DFT results

Task: estimate the DFT (r2SCAN) result for Pb3 Sr1 (Pm-3m).
Answer: ΔH_mix from the Fm-3m end members Sr and Pb -437.1 meV per atom